r2SCAN run on ScRbS2 [R-3m] (remark: without LO-TO splitting) finished: ω_max(Γ) = 331 cm-1